Computed values

cubic Rb₂Pb₂O₃ [I2₁3, No. 199] was studied in r²SCAN+SOC, where its VB spin splitting equals 0.00 meV, its spin-splitting energy ΔE (CB) equals 33 meV and its SOC-induced spin-splitting parameter α (conduction band) equals 0.56 eV Å.
Within r²SCAN+SOC, BaAl2Se4 [Cccm] is found to have a VB spin splitting of 0.00 meV, an α (VB spin splitting) of 0.00 eV Å, a spin-splitting energy ΔE (CB) of 0.00 meV and a SOC-induced spin-splitting parameter α (conduction band) of 0.00 eV Å.
Ta12WO33 [C2] was studied in r²SCAN+SOC, where its VB spin splitting equals 0.00 meV and its spin-splitting energy ΔE (CB) equals 0.00 meV.
monoclinic Na₂BiInS₄ [P2/m, No. 10] was studied in r²SCAN+SOC, where its VB spin splitting equals 0.00 meV, its α (VB spin splitting) equals 0.00 eV Å, its spin-splitting energy ΔE (CB) equals 0.00 meV and its SOC-induced spin-splitting parameter α (conduction band) equals 0.00 eV Å.
monoclinic Fr₅KH₆ [C2/m, No. 12] was studied in r²SCAN+SOC, where its VB spin splitting equals 0.00 meV, its α (VB spin splitting) equals 0.00 eV Å, its spin-splitting energy ΔE (CB) equals 0.00 meV and its SOC-induced spin-splitting parameter α (conduction band) equals 0.00 eV Å.
Within r²SCAN+SOC, Al2CS [P-4m2] is found to have a VB spin splitting of 0.00 meV and a spin-splitting energy ΔE (CB) of 0.00 meV.
rhombohedral NaAlSbH [R3̄m, No. 166] was studied in r²SCAN+SOC, where its VB spin splitting equals 0.00 meV, its α (VB spin splitting) equals 0.00 eV Å, its spin-splitting energy ΔE (CB) equals 0.00 meV and its SOC-induced spin-splitting parameter α (conduction band) equals 0.00 eV Å.
Within r²SCAN+SOC, Sr3TeO4I2 [Amm2] is found to have a VB spin splitting of 36 meV, a spin-splitting energy ΔE (CB) of 8 meV and a SOC-induced spin-splitting parameter α (conduction band) of 0.18 eV Å.
Within r²SCAN+SOC, monoclinic cesium tetrabromomercurate(II) [P2₁/c, No. 14] is found to have a VB spin splitting of 0.00 meV, an α (VB spin splitting) of 0.00 eV Å, a spin-splitting energy ΔE (CB) of 0.00 meV and a SOC-induced spin-splitting parameter α (conduction band) of 0.00 eV Å.
Within r²SCAN+SOC, monoclinic LaTaO4 [P21/c] is found to have a VB spin splitting of 0.00 meV, an α (VB spin splitting) of 0.00 eV Å, a spin-splitting energy ΔE (CB) of 0.00 meV and a SOC-induced spin-splitting parameter α (conduction band) of 0.00 eV Å.
trigonal CsRbCeBr₆ [P3̄1c, No. 163] was studied in r²SCAN+SOC, where its VB spin splitting equals 0.00 meV, its α (VB spin splitting) equals 0.00 eV Å, its spin-splitting energy ΔE (CB) equals 0.00 meV and its SOC-induced spin-splitting parameter α (conduction band) equals 0.00 eV Å.
orthorhombic Cs₂HBO₂ [Cmc2₁, No. 36] was studied in r²SCAN+SOC, where its VB spin splitting equals 2 meV and its spin-splitting energy ΔE (CB) equals 3 meV.
Within r²SCAN+SOC, orthorhombic Sr₂AcTaN₄ [Pmn2₁, No. 31] is found to have a VB spin splitting of 21 meV, an α (VB spin splitting) of 0.31 eV Å and a spin-splitting energy ΔE (CB) of 0.00 meV.
RbP2IO8 [C2/m] was studied in r²SCAN+SOC, where its VB spin splitting equals 0.00 meV, its α (VB spin splitting) equals 0.00 eV Å, its spin-splitting energy ΔE (CB) equals 0.00 meV and its SOC-induced spin-splitting parameter α (conduction band) equals 0.00 eV Å.
C8H7BrO4 [P21/c] was studied in r²SCAN+SOC, where its VB spin splitting equals 0.00 meV, its α (VB spin splitting) equals 0.00 eV Å, its spin-splitting energy ΔE (CB) equals 0.00 meV and its SOC-induced spin-splitting parameter α (conduction band) equals 0.00 eV Å.
Within r²SCAN+SOC, tetragonal Cu₂MgBr₄ [I4̄2m, No. 121] is found to have a VB spin splitting of 8 meV, an α (VB spin splitting) of 0.16 eV Å and a spin-splitting energy ΔE (CB) of 0.00 meV.